Calculated properties

| Formula | Space group | Functional | Result |
|---|---|---|---|
| Y3LuAs2SbBi | Pm | PET-OMat-S (machine-learned potential) | unit-cell volume (Z = 1) 218.0 Å³; volume per atom 27.25 Å³ |
| ScZrPd6 | P63/mmc | r²SCAN | unit-cell volume 253.8 Å³; number of formula units Z 2 |
| cubic AgNb$_3$ | No. 225 | WC | unit-cell volume (16 atoms) 278.9 Å³; volume per atom 17.43 Å³ |
| orthorhombic SnAg$_2$BaSe$_4$ | No. 40 | r2SCAN+rVV10 | unit-cell volume (32 atoms) 914.9 Å³ |